NdMg$_{2}$Cu$_{9}$ (No. 194)
functional: DFT (r2SCAN)
formation energy per atom: -0.2 eV/atom

(1 0 0) BeZn$_{3}$Se$_{4}$ surface (No. 121), 8.3 Å film
functional: HSEsol
theoretical minimum direct band gap: 1.863 eV

Ca$_{2}$RuSi$_{2}$ (No. 12)
functional: DFT (r2SCAN)
shear modulus: 45.0 GPa
E-modulus: 110 GPa
Poisson ratio: 0.22
calculated density: 3.80 g/cm³
bulk modulus (K): 60.3 GPa
universal anisotropy: 0.95

Fe$_{5}$Sn (No. 65), double counting: fixed, bands: pbesol, kelvin: 600
functional: PBEsol+DMFT at 600 K with a fixed double counting
relative DMFT spectral weight of the magnetic ions at the poorer gap edge (taken as 0 for no gap or a gap set by a wide band): 0.00 %
DMFT average long-lived local moment per Fe atom: 1.94 Bohr magnetons

UPd5Al2 (I4/mmm)
functional: DFT (r2SCAN)
U 6d projected DOS at the Fermi level (states/eV per U atom): 0.25
U 5f projected DOS at the Fermi level (states/eV per U atom): 2.92
Pd 4d projected DOS at the Fermi level (states/eV per Pd atom): 0.19
Al 3p projected DOS at the Fermi level (states/eV per Al atom): 0.25

RbLuO$_{2}$ (No. 166), Ce incorporated on the Lu sublattice (CeLu)
functional: r2SCAN with HSE06 band edges
0–0 transition energy for hole capture starting from charge state 0: 3.34 eV
Franck-Condon shift d$_{FC}$ for capture of a hole by a center of charge 0: 1.01 eV
average vibrational quantum for hole capture by a center of charge 0: 58 meV
S (Huang–Rhys, lower bound) for h⁺ capture at q = 0: 17.3
classical activation energy for non-radiative capture of a hole by the defect with charge 0: 1.34 eV
emission peak energy for radiative hole capture in charge state 0: 2.33 eV

SrAu$_{2}$MgGe (No. 44)
functional: rVV10
density of states within about 0.2 eV of the Fermi energy: 0.489 states/eV per atom

LiAcFeH$_{6}$ (No. 156)
functional: PET-OMat-S (machine-learned potential)
remark: without LO-TO splitting
highest-frequency Γ mode without LO–TO splitting: 1764 cm⁻¹

C$_{13}$H$_{15}$NO$_{4}$ (No. 2)
functional: r2SCAN+rVV10
conduction-band density-of-states effective mass: 9.6 m0
N$_{c}$ at room temperature: 7.5e+20 cm⁻³
ΔE to next CB: 0.01 eV
hole effective mass m$_{h}$*: 4.7 m0
effective hole mass for density of states calculations: 5.4 m0
effective valence band density of states (300 K): 3.2e+20 cm⁻³

wurtzite ZnO, Na–N defect pair (NaZn–NO)
functional: PBE0
(1-/2+) transition level above the valence band: 1.38 eV

Heusler VRu$_{2}$Si, at 2.5 GPa
functional: DFT (PBEsol)
remark: not the ground state; without LO-TO splitting
highest-frequency Γ mode without LO–TO splitting: 308 cm⁻¹

RbKCrO4 (P21/m)
functional: DFT (r2SCAN)
O 2p PDOS per atom integrated over occupied states: 4.8
centre of gravity of the occupied O 2p states with respect to the top of the valence band: -1.63 eV